Computed values

When RuSiY [P4/nmm, #129] is calculated with DFT (LDA), the conventional cell volume is 109.8 Å³ and the number of formula units Z is 2.

We ran PET-OMAD-S (machine-learned potential) on AgCu4Nb [F-43m, #216] and found that its conventional cell volume (Z = 4) is 314.0 Å³.

When SrIn2SbP [P63mc] is calculated with MACE-MPA-0 (machine-learned potential), the conventional cell volume (10 atoms) is 309.7 Å³.

When Cl6Pb2Sn [P21/c, #14] is calculated with r2SCAN+rVV10, the conventional cell volume (Z = 4) is 932.0 Å³.

We ran DFT-r2SCAN on AgCl6Cs2In double perovskite [Fm-3m, #225] and found that its conventional cell volume is 1165 Å³ and its number of formula units Z is 4.

We ran r2SCAN+SOC on Ba2Ir [P63mc] and found that its conventional cell volume (6 atoms) is 262.0 Å³ and its volume per atom is 43.67 Å³.

When ScAlN2 [P4/mmm] is calculated with PET-OMAD-S+D3(BJ) (machine-learned potential), the conventional cell volume is 38.68 Å³ and the number of atoms in the cell is 4.

We ran SevenNet-l3i5 (machine-learned potential) on MnFeNi [I4mm] and found that its conventional cell volume is 65.01 Å³ and its number of atoms in the cell is 6.

When AgLi2NbO4 [P-6m2, #187] is calculated with DFT-PBEsol, the conventional cell volume (Z = 1) is 101.8 Å³.

When ScTi3N4 [Pm-3m] is calculated with PET-OMat-S (machine-learned potential), the conventional cell volume (Z = 1) is 80.23 Å³.

We ran DFT-r2SCAN on Cr3O4Sr [Pm-3n, #223] and found that its conventional cell volume is 190.6 Å³ and its number of formula units Z is 2.

We ran MACE-MPA-0 (machine-learned potential) on Nb2Ru3Ti2W [P4/mmm, #123] and found that its conventional cell volume is 125.3 Å³ and its number of formula units Z is 1.

We ran r2SCAN0 on TaCl3 [C2/m] and found that its conventional cell volume (16 atoms) is 390.1 Å³.

We ran DFT-r2SCAN on Ga2STe2 [Cc, #9] and found that its conventional cell volume is 587.0 Å³ and its number of formula units Z is 4.

We ran DFT-HSE06 on CaFe2O4-type BaGd2O4 and found that its conventional cell volume (28 atoms) is 452.2 Å³.

We ran r2SCAN+rVV10 on InPd5Se2 [I4/mmm, #139] and found that its conventional cell volume is 289.8 Å³ and its number of formula units Z is 2.